{"compound": "Ca₂TeBr₂", "space_group": "P-3m1, No. 164", "method": "HSE", "theoretical band-gap energy [eV]": 3.4}
{"compound": "Np₂LiNa₃S₆", "space_group": "C2/m, No. 12", "method": "HSE", "theoretical band-gap energy [eV]": 2.5}
{"compound": "BiIr₂SbP₂", "space_group": "P2₁, No. 4", "method": "BEEF-vdW", "theoretical band-gap energy [eV]": 0.4}
{"compound": "Pt₃Si₂", "space_group": "Cmcm, No. 63", "method": "r²SCAN", "theoretical band-gap energy [eV]": 0.0}
{"compound": "VInO₄", "space_group": "Cmcm, No. 63", "system": "+1% biaxial strain in the (001) plane", "method": "HSE", "theoretical band-gap energy [eV]": 4.8}
{"compound": "VRu3Ga2", "space_group": "P4/mmm", "method": "r²SCAN", "theoretical band-gap energy [eV]": 0.0}
{"compound": "PtRuLa₃", "space_group": "Pnma, No. 62", "method": "r²SCAN", "theoretical band-gap energy [eV]": 0.0}
{"compound": "Zn₂RuTi₃", "space_group": "P4/mmm, No. 123", "method": "HSEsol", "theoretical band-gap energy [eV]": 0.0}
{"compound": "IrMnSrGe₂", "space_group": "I-4m2, No. 119", "method": "HSE", "theoretical band-gap energy [eV]": 0.0}
{"compound": "In₅AuRh₄", "space_group": "P4/mmm, No. 123", "method": "r²SCAN", "theoretical band-gap energy [eV]": 0.0}
{"compound": "GaPt₂Ti", "space_group": "P6₃/mmc, No. 194", "system": "(10-10) surface plane, 3.6 Å film", "method": "TASK", "theoretical band-gap energy [eV]": 0.0}
{"compound": "MnNi6Zn3", "space_group": "P21/m", "method": "r²SCAN", "theoretical band-gap energy [eV]": 0.0}